LaPd4In2 (No. 139) by r2SCAN meta-GGA -> resistivity ρ at 300 K 16.0 μΩ cm